La2GeSe (C2/c) / r2SCAN+rVV10 / plasma energy: 1.16 eV / root mean square (RMS) electron velocity on the Fermi surface: 2.95 ×10⁵ m/s / ρλ: 117 ×10⁻¹⁶ Ω m² / plasma frequency along the direction where it is lowest: 1.02 eV / ħω_p (max): 1.26 eV / electrical resistivity times electron mean free path (ρ·λ) for transport along the best axis: 99.3 ×10⁻¹⁶ Ω m²
CrFeRuGe (#216) / r2SCAN meta-GGA / plasma energy: 0.50 eV / root mean square (RMS) electron velocity on the Fermi surface: 1.41 ×10⁵ m/s / ρλ: 356 ×10⁻¹⁶ Ω m²
Ti4N3 (#65) / r2SCAN meta-GGA / plasma energy: 3.97 eV / root mean square (RMS) electron velocity on the Fermi surface: 3.54 ×10⁵ m/s / ρλ: 12.3 ×10⁻¹⁶ Ω m² / plasma frequency along the direction where it is lowest: 3.50 eV / ħω_p (max): 4.23 eV / electrical resistivity times electron mean free path (ρ·λ) for transport along the best axis: 11.5 ×10⁻¹⁶ Ω m²
ZrPt2Au (I4/mmm) / r2SCAN meta-GGA / plasma energy: 4.69 eV / root mean square (RMS) electron velocity on the Fermi surface: 6.96 ×10⁵ m/s / ρλ: 16.1 ×10⁻¹⁶ Ω m² / plasma frequency along the direction where it is lowest: 4.29 eV / ħω_p (max): 5.41 eV / electrical resistivity times electron mean free path (ρ·λ) for transport along the best axis: 12.0 ×10⁻¹⁶ Ω m²
YSc2Pd4Ga (#166) / r2SCAN meta-GGA / plasma energy: 3.49 eV / root mean square (RMS) electron velocity on the Fermi surface: 3.81 ×10⁵ m/s / ρλ: 16.9 ×10⁻¹⁶ Ω m² / plasma frequency along the direction where it is lowest: 3.46 eV / ħω_p (max): 3.54 eV / electrical resistivity times electron mean free path (ρ·λ) for transport along the best axis: 16.8 ×10⁻¹⁶ Ω m²
Cu2Ga3 (C2/c) / r2SCAN meta-GGA / plasma energy: 6.44 eV / root mean square (RMS) electron velocity on the Fermi surface: 9.03 ×10⁵ m/s / ρλ: 11.3 ×10⁻¹⁶ Ω m² / plasma frequency along the direction where it is lowest: 6.20 eV / ħω_p (max): 6.88 eV / electrical resistivity times electron mean free path (ρ·λ) for transport along the best axis: 9.96 ×10⁻¹⁶ Ω m²
Zr3Pt3ZnIn2 (#38) / r2SCAN meta-GGA / plasma energy: 3.05 eV / root mean square (RMS) electron velocity on the Fermi surface: 4.69 ×10⁵ m/s / ρλ: 27.5 ×10⁻¹⁶ Ω m² / plasma frequency along the direction where it is lowest: 1.04 eV / ħω_p (max): 5.00 eV / electrical resistivity times electron mean free path (ρ·λ) for transport along the best axis: 11.2 ×10⁻¹⁶ Ω m²
Ni8Sn2Ge (#71) / r2SCAN meta-GGA / plasma energy: 4.17 eV / root mean square (RMS) electron velocity on the Fermi surface: 3.91 ×10⁵ m/s / ρλ: 11.8 ×10⁻¹⁶ Ω m² / plasma frequency along the direction where it is lowest: 3.43 eV / ħω_p (max): 4.91 eV / electrical resistivity times electron mean free path (ρ·λ) for transport along the best axis: 8.50 ×10⁻¹⁶ Ω m²
Mg9GaSn2 (P4/mmm) / r2SCAN meta-GGA / plasma energy: 6.39 eV / root mean square (RMS) electron velocity on the Fermi surface: 10.0 ×10⁵ m/s / ρλ: 12.7 ×10⁻¹⁶ Ω m² / plasma frequency along the direction where it is lowest: 6.01 eV / ħω_p (max): 6.58 eV / electrical resistivity times electron mean free path (ρ·λ) for transport along the best axis: 12.0 ×10⁻¹⁶ Ω m²
Y7AuSe5 (#63) / r2SCAN+rVV10 / plasma energy: 2.78 eV / root mean square (RMS) electron velocity on the Fermi surface: 3.75 ×10⁵ m/s / ρλ: 25.5 ×10⁻¹⁶ Ω m² / plasma frequency along the direction where it is lowest: 2.12 eV / ħω_p (max): 3.37 eV / electrical resistivity times electron mean free path (ρ·λ) for transport along the best axis: 18.5 ×10⁻¹⁶ Ω m²
VFe2Rh5 (#55) / r2SCAN meta-GGA / plasma energy: 2.95 eV / root mean square (RMS) electron velocity on the Fermi surface: 3.21 ×10⁵ m/s / ρλ: 20.3 ×10⁻¹⁶ Ω m² / plasma frequency along the direction where it is lowest: 2.69 eV / ħω_p (max): 3.16 eV / electrical resistivity times electron mean free path (ρ·λ) for transport along the best axis: 16.1 ×10⁻¹⁶ Ω m²
BaMg4Si3 (#123) / r2SCAN meta-GGA / plasma energy: 1.28 eV / root mean square (RMS) electron velocity on the Fermi surface: 3.77 ×10⁵ m/s / ρλ: 120 ×10⁻¹⁶ Ω m² / plasma frequency along the direction where it is lowest: 1.03 eV / ħω_p (max): 1.39 eV / electrical resistivity times electron mean free path (ρ·λ) for transport along the best axis: 111 ×10⁻¹⁶ Ω m²
Co3CuSb12 (R-3) / r2SCAN meta-GGA / plasma energy: 2.19 eV / root mean square (RMS) electron velocity on the Fermi surface: 4.04 ×10⁵ m/s / ρλ: 43.4 ×10⁻¹⁶ Ω m² / plasma frequency along the direction where it is lowest: 2.02 eV / ħω_p (max): 2.26 eV / electrical resistivity times electron mean free path (ρ·λ) for transport along the best axis: 40.0 ×10⁻¹⁶ Ω m²
CaIn2Bi5 (#139) / r2SCAN+rVV10 / plasma energy: 5.99 eV / root mean square (RMS) electron velocity on the Fermi surface: 8.56 ×10⁵ m/s / ρλ: 12.5 ×10⁻¹⁶ Ω m² / plasma frequency along the direction where it is lowest: 5.79 eV / ħω_p (max): 6.39 eV / electrical resistivity times electron mean free path (ρ·λ) for transport along the best axis: 10.8 ×10⁻¹⁶ Ω m²
ZrTi2Nb (#123) / r2SCAN meta-GGA / plasma energy: 3.59 eV / root mean square (RMS) electron velocity on the Fermi surface: 3.12 ×10⁵ m/s / ρλ: 13.1 ×10⁻¹⁶ Ω m² / plasma frequency along the direction where it is lowest: 3.18 eV / ħω_p (max): 3.78 eV / electrical resistivity times electron mean free path (ρ·λ) for transport along the best axis: 11.5 ×10⁻¹⁶ Ω m²
Mg2Ag3Ga2 (#12) / r2SCAN meta-GGA / plasma energy: 5.49 eV / root mean square (RMS) electron velocity on the Fermi surface: 9.47 ×10⁵ m/s / ρλ: 16.7 ×10⁻¹⁶ Ω m² / plasma frequency along the direction where it is lowest: 3.94 eV / ħω_p (max): 6.65 eV / electrical resistivity times electron mean free path (ρ·λ) for transport along the best axis: 11.7 ×10⁻¹⁶ Ω m²